Simulation summary

Q: What does r2SCAN meta-GGA give for trigonal Sc4Hf2Tc3Al3 [P-3m1]?
A: The unit-cell volume (Z = 1) is 217.1 Å³.

Q: What does DFT (PBEsol) give for Ta2Pb [Cmcm]?
A: The unit cell volume is 231.3 Å³ and the number of formula units Z is 4.

Q: What does PET-MAD-S 1.6 (machine-learned potential) give for tetragonal W2SeO9 [P4/mmm]?
A: The volume of the unit cell (12 atoms) is 156.2 Å³.

Q: What does r2SCAN meta-GGA give for monoclinic Cr3Te4?
A: The volume of the conventional unit cell is 350.8 Å³, the number of atoms in the cell is 14 and the volume per atom is 25.06 Å³.

Q: What does PET-MAD-S 1.6 (machine-learned potential) give for damiaoite (PtIn2)?
A: The unit cell volume is 263.1 Å³, the number of formula units Z is 4 and the volume per atom is 21.92 Å³.

Q: What does r2SCAN meta-GGA give for tetragonal Mn2AsF [P4/mmm]?
A: The cell volume V (Z = 1) is 63.92 Å³.

Task: estimate the r²SCAN+rVV10 result for cubic Sr3PbO4 [Pm-3m].
Answer: unit-cell volume 136.5 Å³ and number of formula units Z 1

Task: estimate the PET-MAD-S 1.6 (machine-learned potential) result for monoclinic SnGe3Te4 [Cm].
Answer: volume of the unit cell 467.4 Å³, number of formula units Z 2 and volume per atom 29.22 Å³